crystal, space group, case, method, remark, result
ordered PbZr0.5Ti0.5O3, P4mm, -, r2SCAN meta-GGA, -, net magnetic moment μ 0.00 Bohr magnetons per atom
Sc2SnTe4, C2/m, -, HSE06 hybrid DFT, -, calculated band gap 0.44 eV
CsSnPS4, Pnma, -, r2SCAN+rVV10, -, bulk modulus 20 GPa
YSbS3, P21/m, electron transport, HSE06 + SOC, -, S at carrier concentration 1e+18 cm⁻³ and T = 300 K -586 μV/K; S at carrier concentration 1e+19 cm⁻³ and T = 300 K -388 μV/K; S at carrier concentration 1e+20 cm⁻³ and T = 300 K -193 μV/K; S at carrier concentration 1e+21 cm⁻³ and T = 300 K -29 μV/K
Ba2CrVSO5, I4mm, -, r2SCAN meta-GGA, not the ground state, lowest optical-branch frequency at the BZ center (negative for an imaginary mode) -198.4 cm^-1
NaCm2F8, C2/m, -, r2SCAN meta-GGA, -, size of the spin moment μS per curium atom with spin-orbit interaction included 5.84 μB; net spin magnetisation including spin-orbit coupling 12.65 μB per formula unit
ZnInAl, Pm, -, r2SCAN meta-GGA, -, "optical dielectric constant (real part, 633 nm) -28; imaginary permittivity ε″ at 633 nm 38"
InSbS, C2/m, -, r2SCAN + SOC, "The undoped crystal's own electrons and holes change the coefficient by 10 μV/K or more up to 10¹⁸ per cm³ at 900 K, and the second set's often at heavier doping and lower temperature too. Those values hang on the gap, and on giving electrons and holes the same relaxation time. r2SCAN usually makes a gap too narrow. HSE06 gives these bands a gap of 1.34 eV", S_undoped(600 K) with DOS scattering -852 μV/K; S_undoped(900 K) with DOS scattering -566 μV/K
Rb2TeO4, Ama2, -, r2SCAN meta-GGA, -, calculated lowest direct bandgap including spin-orbit interaction 3.51 eV
Ba2ZnUO6, Fm-3m, holes, HSE06 + SOC, -, S at carrier concentration 1e+18 cm⁻³ and T = 600 K 758 μV/K; S at carrier concentration 1e+19 cm⁻³ and T = 600 K 560 μV/K; S at carrier concentration 1e+20 cm⁻³ and T = 600 K 362 μV/K; S at carrier concentration 1e+21 cm⁻³ and T = 600 K 174 μV/K
TiNbO4, C2/m, -, r2SCAN+U, -, magnitude of CQ(Nb) 21.2 MHz; highest NQR transition frequency for Nb 3.29 MHz
Ba2SrTeO6, R-3, -, HSE06 hybrid DFT, -, calculated direct gap Eg^dir 5.41 eV
CoPtO2 delafossite, -, -, r2SCAN+U, -, ⟨V_Bader⟩(Co) 7.0 Å³; ⟨V_Bader⟩(Pt) 16.3 Å³; ⟨V_Bader⟩(O) 8.9 Å³
Sr2Nd4Y2Bi4O6Te, I4mm, -, "r2SCAN, from the optical spectrum", -, free-carrier plasma frequency ωp 4.38 eV
amorphous Hf58La42 oxide, -, -, r2SCAN with HSE06's shift, a learned potential made the glass, calculated E_Tauc 5.322 eV; n(633 nm) 2.074
Mg2Pd5Sn, Pbam, -, r2SCAN meta-GGA, -, shear modulus μ 54 GPa; Young's modulus E 143 GPa
PbCuCoF6, C2/c, -, r2SCAN+U, -, "conduction-band density-of-states effective mass 30 mₑ; electron effective density of states (Nc) at 300 K 4e+21 cm^-3; energy offset of the next same-spin conduction band 0.00 eV; mh 29 mₑ; m*_DOS,h 15 mₑ; effective density of states in the valence band at 300 K 1.4e+21 cm^-3"
Hf2TiPd4As4, P1, "neutral Pd-on-Hf antisite defect (15-fold site), 33-atom supercell, referenced to the pure elements", GGA-PBEsol, -, formation enthalpy 2.38 eV
Na2VF6, C2/m, -, r2SCAN+U, -, hole eff. mass (21° from ab-plane normal) 8.0 mₑ; hole effective mass at 20° from [10−1] 12 mₑ
Ba4Ag, P4/nbm, -, r2SCAN meta-GGA, -, DOS at the Fermi level 1.20 per eV per atom
CsZnMoF6, Imma, -, r2SCAN+U, -, E above hull 0.0 meV atom⁻¹; crystallographic density Dx 4.46 g/cm³
Sc2S3, P-1, electron transport, r2SCAN + SOC, -, S at carrier concentration 1e+18 cm⁻³ and T = 600 K -703 μV/K; S at carrier concentration 1e+19 cm⁻³ and T = 600 K -504 μV/K; S at carrier concentration 1e+20 cm⁻³ and T = 600 K -306 μV/K; S at carrier concentration 1e+21 cm⁻³ and T = 600 K -113 μV/K
Ca2SeH2, I4/mmm, -, SCAN, -, formation enthalpy -1.27 eV atom⁻¹
Ba2Pt3O8, C2/m, -, r2SCAN meta-GGA, -, E above hull 36 meV atom⁻¹; cohesive energy 4.82 eV atom⁻¹; crystallographic density Dx 8.22 g/cm³; SOC-corrected formation energy -1.468 eV atom⁻¹
LaPS4, I41/acd, -, r2SCAN+rVV10, -, hole effective mass in the ab plane 2.7 mₑ; hole mass parallel to the c-axis 8.4 mₑ
Ru5IrGa6, Immm, -, r2SCAN meta-GGA, -, 4p orbital population per Ga atom (occupied states) 2.0; Ga 4p-band center vs. EF (occupied states) -4.15 eV
PuMoF6, C2/m, -, HSE06 hybrid DFT, -, largest unsigned sphere-projected magnetic moment among plutonium sites 4.50 μB; largest unsigned sphere-projected magnetic moment among molybdenum sites 1.71 μB
Na2PdO2, Immm, N on O's site, r2SCAN with HSE06 band edges, -, emission bandwidth at 300 K for hole capture by a center of charge -1 0.39 eV
non-crystalline Ge17Te28Se55, -, -, r2SCAN+rVV10, a learned potential made the glass, static relative permittivity 15.2
FrTlS, Pnma, -, r2SCAN+rVV10, -, "conduction-band density-of-states effective mass 0.75 mₑ; electron effective density of states (Nc) at 300 K 1.6e+19 cm^-3; energy separation between the two lowest conduction bands 0.00 eV; mh 3.0 mₑ; m*_DOS,h 4.8 mₑ; effective density of states in the valence band at 300 K 2.6e+20 cm^-3"
Al2TaC2, C2/c, -, r2SCAN meta-GGA, -, mean density of states in a window of roughly ±0.4 eV centred on EF 0.248 states/eV per atom
MgZrAu2, P63/mmc, -, PET-MAD-S 1.6 (machine-learned potential), -, lowest optical-branch frequency at the BZ center (negative for an imaginary mode) 46.94 cm^-1